DFT results

## SnSi$_{23}$Se$_{48}$ in C2, no. 5
rev-vdW-DF2 results
volume: 28.0 Å³ per atom

## EuCo$_2$Al$_9$ in P6/mmm, no. 191, (0001) surface, EuCo$_2$Al$_3$ termination above 6 Al
DFT-r2SCAN results
electron work function: 4.19 eV

## AgBS2 in I-42d
DFT (LDA) results
volume: 15.3 Å³ per atom

## Ra$_2$Cu$_3$O$_4$Br$_2$ in I4/mmm, no. 139
r²SCAN+U results
Cu 3d electron count per atom (filled states): 9.2
mean energy of the filled copper 3d states measured from the valence band edge: -4.38 eV
O 2p electron count per atom (filled states): 5.3
mean energy of the filled oxygen 2p states measured from the valence band edge: -3.31 eV
Br 4p electron count per atom (filled states): 5.8
mean energy of the filled bromine 4p states measured from the valence band edge: -2.71 eV

## Ba$_2$As in Fm$\bar{3}$m, no. 225
DFT-PBEsol results
bulk modulus B: 30 GPa

## YNi2B2C in I4/mmm
DFT-r2SCAN results
thermal expansion coefficient along the a axis at 300 K: 11.7 ppm/°C
α$_b$ (300 K): 11.7 ppm/°C
linear thermal expansion coefficient along the c axis at 300 K: -0.1 ppm/°C

## YFe4Al in F-43m
DFT-r2SCAN results
magnetic moment on the yttrium atom: -0.31 μB
magnetic moment on the iron atom: 2.64 μB
magnetic moment on the aluminum atom: -0.16 μB

## Ni$_4$PtZn$_5$ in P4/mmm, no. 123
DFT-r2SCAN results
volume: 12.1 Å³ per atom

## AgCu$_4$(AsO$_4$)$_3$ in C2/c, no. 15
r²SCAN+U results
Néel temperature T$_N$: 41 K
T$_{ord}$ (mean field): 119 K
Curie–Weiss temperature: -110 K
magnon band width: 85 meV
largest spin-wave velocity: 11 km/s
lowest magnon velocity: 3.2 km/s

## Ta$_2$Nb$_3$VAsP$_5$ in Cm, no. 8
DFT-PBEsol results
heat of formation: -0.97 eV/atom

## Nb$_3$P$_2$ in Pnma, no. 62
DFT-r2SCAN results
bulk modulus B: 204 GPa

## CO$_2$ in R$\bar{3}$c, no. 167
DFT-HSE06 results
computed energy gap: 8.50 eV